Computed values

| crystal | space group | method | r2SCAN-calculated gap including spin-orbit effects [eV] |
|---|---|---|---|
| KAu(SO<sub>4</sub>)<sub>2</sub> | C2/c | r2SCAN + SOC | 1.97 |
| C<sub>2</sub>H<sub>3</sub>K<sub>2</sub>O<sub>5</sub>P | P2<sub>1</sub>/c | r2SCAN + SOC | 5.72 |
| CaMgP<sub>2</sub>O<sub>7</sub> (calcium magnesium pyrophosphate) | P-1 | r2SCAN + SOC | 6.10 |
| Sr<sub>10</sub>Mg<sub>5</sub>W<sub>3</sub>Mo<sub>2</sub>O<sub>30</sub> | I4/m | r2SCAN + SOC | 2.67 |
| InI (indium(I) iodide) | Cmcm | r2SCAN + SOC | 1.22 |
| Li<sub>2</sub>HgHfF<sub>8</sub> | I-4 | r2SCAN + SOC | 4.41 |
| NH<sub>4</sub>CdCl<sub>3</sub> | Pnma | r2SCAN + SOC | 4.33 |
| W<sub>3</sub>MoSe<sub>2</sub>S<sub>6</sub> | P3m1 | r2SCAN + SOC | 0.57 |